First-principles data

NbV2Ga3 (C2/m) / HSE06 hybrid DFT / calculated energy band gap: 0.00 eV
ScPd₂Ga (Cmcm) / DFT (PBEsol) / calculated energy band gap: 0.00 eV
Ba₃Au₄Sb₂ (C2/m) / HSE06 hybrid DFT / calculated energy band gap: 0.00 eV
defect chalcopyrite ZnGa₂S₄ (I4̄), on the r2SCAN structure / CAM-B3LYP / calculated energy band gap: 6.25 eV
Ca₂FeO₃Br (P4/nmm), freestanding sheet, 1 layer / DFT-LDA (remark: not the ground state) / calculated energy band gap: 0.00 eV
Hf₂PdNi₃Al₂ (P3m1), -1% uniaxial strain along [11-20] / DFT (PBEsol) / calculated energy band gap: 0.00 eV
AlB₄N₅ (I4̄m2) / HSE06 hybrid DFT / calculated energy band gap: 4.63 eV
MgAsS₂Br (C2/m) / r²SCAN+rVV10 / calculated energy band gap: 1.60 eV
D03 Mg₃Y (Fm3̄m) / optB88-vdW / calculated energy band gap: 0.00 eV
Sr₂RuGa₃ (P6₃/mmc) / r2SCAN meta-GGA / calculated energy band gap: 0.00 eV
Tl8Se3Br2 (C2/m) / r²SCAN+rVV10 / calculated energy band gap: 0.87 eV
AuTh₂Nb₃O₁₂ (C2/c) / r2SCAN meta-GGA / calculated energy band gap: 2.92 eV